{"formula": "BiClF2", "sg": "P-3m1", "xc": "DFT (r2SCAN)", "volume of the conventional unit cell [Å³]": 80.24, "number of formula units Z": 1, "volume per atom [Å³]": 20.06}
{"formula": "CdAlSbTe", "sg": "R3m", "xc": "DFT (r2SCAN)", "unit-cell volume (hexagonal axes, 12 atoms) [Å³]": 396.7}